Pd5CdP (P4/mmm) was studied in r2SCAN meta-GGA, where its convex hull distance ΔE_hull equals 0.0 meV per atom, its cohesive energy equals 4.06 eV per atom, its density of states at the Fermi energy equals 0.30 per eV per atom, its unrenormalized Sommerfeld coefficient γ_0 equals 4.90 mJ/(mol K²) and its ρ equals 10.35 g cm⁻³.
Ti6SiSb2 (P-62m) was studied in r2SCAN meta-GGA, where its convex hull distance ΔE_hull equals 0.0 meV per atom, its cohesive energy equals 4.85 eV per atom, its density of states at the Fermi energy equals 0.41 per eV per atom, its unrenormalized Sommerfeld coefficient γ_0 equals 8.73 mJ/(mol K²), its ρ equals 5.80 g cm⁻³ and its spin-orbit-corrected formation energy per atom equals -0.644 eV per atom.
MnRuAs6 (C2/m) was studied in r2SCAN meta-GGA, where its convex hull distance ΔE_hull equals 21 meV per atom, its cohesive energy equals 3.60 eV per atom, its density of states at the Fermi energy equals 0.07 per eV per atom, its unrenormalized Sommerfeld coefficient γ_0 equals 1.36 mJ/(mol K²) and its ρ equals 6.40 g cm⁻³.
Within r2SCAN meta-GGA, Y3Mg3PdCuGa (P-6) is found to have a convex hull distance ΔE_hull of 20 meV per atom, a cohesive energy of 3.63 eV per atom, a density of states at the Fermi energy of 0.83 per eV per atom, an unrenormalized Sommerfeld coefficient γ_0 of 17.55 mJ/(mol K²) and a ρ of 4.88 g cm⁻³.
Co2NiP (I-4) was studied in r2SCAN meta-GGA, where its convex hull distance ΔE_hull equals 76 meV per atom, its cohesive energy equals 4.68 eV per atom, its density of states at the Fermi energy equals 0.46 per eV per atom, its unrenormalized Sommerfeld coefficient γ_0 equals 4.32 mJ/(mol K²) and its ρ equals 8.08 g cm⁻³.
Within r2SCAN meta-GGA, YCuAsO (P4/nmm) is found to have a convex hull distance ΔE_hull of 23 meV per atom, a cohesive energy of 5.33 eV per atom, a density of states at the Fermi energy of 0.45 per eV per atom, an unrenormalized Sommerfeld coefficient γ_0 of 4.20 mJ/(mol K²) and a ρ of 6.21 g cm⁻³.
Within r2SCAN meta-GGA, Ca2Cu4GeSi3 (P-4m2) is found to have a convex hull distance ΔE_hull of 64 meV per atom, a cohesive energy of 4.13 eV per atom, a density of states at the Fermi energy of 0.34 per eV per atom, an unrenormalized Sommerfeld coefficient γ_0 of 8.0 mJ/(mol K²) and a ρ of 4.99 g cm⁻³.
CaRhO3 (P21/m) was studied in r2SCAN meta-GGA, where its convex hull distance ΔE_hull equals 0.0 meV per atom, its cohesive energy equals 5.13 eV per atom, its density of states at the Fermi energy equals 0.20 per eV per atom, its unrenormalized Sommerfeld coefficient γ_0 equals 2.40 mJ/(mol K²) and its ρ equals 5.69 g cm⁻³.
Within r2SCAN meta-GGA, K2Na2AcO4 (C2/m) is found to have a convex hull distance ΔE_hull of 71 meV per atom, a cohesive energy of 3.96 eV per atom, a density of states at the Fermi energy of 0.60 per eV per atom, an unrenormalized Sommerfeld coefficient γ_0 of 12.78 mJ/(mol K²), a ρ of 3.92 g cm⁻³ and a spin-orbit-corrected formation energy per atom of -1.892 eV per atom.
YCuGa6 (P4/mmm) was studied in r2SCAN meta-GGA, where its convex hull distance ΔE_hull equals 23 meV per atom, its cohesive energy equals 3.45 eV per atom, its density of states at the Fermi energy equals 0.17 per eV per atom, its unrenormalized Sommerfeld coefficient γ_0 equals 3.12 mJ/(mol K²) and its ρ equals 6.64 g cm⁻³.
TiRuPtAl (I-4m2) was studied in r2SCAN meta-GGA, where its convex hull distance ΔE_hull equals 0.0 meV per atom, its cohesive energy equals 6.04 eV per atom, its density of states at the Fermi energy equals 0.24 per eV per atom, its unrenormalized Sommerfeld coefficient γ_0 equals 2.28 mJ/(mol K²), its ρ equals 10.73 g cm⁻³ and its spin-orbit-corrected formation energy per atom equals -0.973 eV per atom.
La2RuAg (P2/m) was studied in r2SCAN meta-GGA, where its convex hull distance ΔE_hull equals 42 meV per atom, its cohesive energy equals 4.51 eV per atom, its density of states at the Fermi energy equals 0.59 per eV per atom, its unrenormalized Sommerfeld coefficient γ_0 equals 5.60 mJ/(mol K²) and its ρ equals 7.97 g cm⁻³.
Sc3Cu (Immm) was studied in r2SCAN meta-GGA, where its convex hull distance ΔE_hull equals 72 meV per atom, its cohesive energy equals 4.08 eV per atom, its density of states at the Fermi energy equals 0.92 per eV per atom, its unrenormalized Sommerfeld coefficient γ_0 equals 8.68 mJ/(mol K²) and its ρ equals 3.96 g cm⁻³.
Within r²SCAN+rVV10, La3Au2As4 (C2/m) is found to have a convex hull distance ΔE_hull of 74 meV per atom, a cohesive energy of 4.78 eV per atom, a density of states at the Fermi energy of 0.30 per eV per atom, an unrenormalized Sommerfeld coefficient γ_0 of 6.30 mJ/(mol K²), a ρ of 8.32 g cm⁻³ and a spin-orbit-corrected formation energy per atom of -1.164 eV per atom.
ordered In0.5Ga0.5Bi (C2/m) was studied in r²SCAN+rVV10, where its convex hull distance ΔE_hull equals 78 meV per atom, its cohesive energy equals 2.63 eV per atom, its density of states at the Fermi energy equals 0.32 per eV per atom, its unrenormalized Sommerfeld coefficient γ_0 equals 1.50 mJ/(mol K²), its ρ equals 8.99 g cm⁻³ and its spin-orbit-corrected formation energy per atom equals 0.062 eV per atom.
Within r2SCAN meta-GGA, Ta3Nb4W4 (C2/m) is found to have a convex hull distance ΔE_hull of 36 meV per atom, a cohesive energy of 7.44 eV per atom, a density of states at the Fermi energy of 0.90 per eV per atom, an unrenormalized Sommerfeld coefficient γ_0 of 23.4 mJ/(mol K²), a ρ of 14.57 g cm⁻³ and a spin-orbit-corrected formation energy per atom of -0.032 eV per atom.